GGA-PBEsol run on Li2BaSrAs2 (space group P-3m1) finished: unit-cell volume (6 atoms) = 148.0 Å³
r2SCAN meta-GGA run on MgGe(BO3)2 (space group #13) finished: conventional cell volume (20 atoms) = 173.0 Å³
r2SCAN meta-GGA run on ScNi3B2 (space group #180) finished: cell volume (Z = 3) = 182.0 Å³, volume per atom = 10.11 Å³
r2SCAN meta-GGA run on Cu2ZnO4 (space group #88) finished: cell volume V (Z = 4) = 270.2 Å³
r2SCAN+rVV10 run on InGa2I3 (space group #139) finished: cell volume V = 439.4 Å³, number of atoms in the cell = 12
GGA-PBE run on Tl2ZnICl3 (space group #4) finished: unit cell volume = 493.1 Å³, number of formula units Z = 2
GGA-PBEsol run on MgCo2O3 (space group #65) finished: cell volume V (Z = 2) = 115.8 Å³
r2SCAN+U run on MnFe7(AsO4)8 (space group #6) finished: unit cell volume = 596.6 Å³, number of atoms in the cell = 48
r2SCAN+U run on Sr16ZnCo7Nb8O48 (space group #225) finished: volume of the conventional unit cell (320 atoms) = 3808 Å³
r2SCAN meta-GGA run on Ba4Pd3O9 (space group #1) finished: unit cell volume (Z = 3) = 749.3 Å³
r2SCAN meta-GGA run on Ac6OsO12 (space group #148) finished: cell volume V (hexagonal axes, Z = 3) = 1004 Å³
PET-OMat-S (machine-learned potential) run on Mn2Co4AlSn (space group #166) finished: cell volume V (hexagonal axes, 24 atoms) = 299.1 Å³